DFT results

formula & space group & functional & remark & net moment [μB/formula unit] \\
\hline
palladium manganese sulfide (Pd₃MnS₄) & P4₂/m & BEEF-vdW & another spin order may be lower & 4.16 \\
yttrium ruthenium manganese oxide (Y₂RuMnO₆) & Fm-3m & PBE+U & another spin order may be lower & 4.65 \\
chromium tungsten antimonide (Cr₃WSb₈) & P422 & PBEsol & another spin order may be lower & 6.85 \\
Nb₃SbTe₃ & P6₃/m & r2SCAN+rVV10 & - & 0.00 \\
titanium aluminum oxide (Ti₃AlO) & Cmcm & r2SCAN & the magnetic order is undecided & 0.00 \\
ScSiBi₄ & C2/m & r2SCAN+rVV10 & - & 0.00 \\
A15 GaMo₃ & - & PBE & - & 0.00 \\
tin vanadium oxide (SnV₃O₈) & Cm & r2SCAN+U & - & 3.0 \\